Calculated properties

According to DFT-LDA, PbCd₃S₄ [Pm3̄m] has a conventional cell volume (8 atoms) of 165.7 Å³. At the TM level, AlIn₂ScN₄ [P2/m] shows a conventional cell volume of 90.41 Å³, a number of formula units Z of 1 and a volume per atom of 11.30 Å³. At the DFT (PBEsol) level, Ir₂Ta [Cmmm] shows a conventional cell volume of 180.6 Å³, a number of atoms in the cell of 12 and a volume per atom of 15.05 Å³. According to DFT (PBE), BaZnOS [Cmcm] has a conventional cell volume (Z = 4) of 319.0 Å³.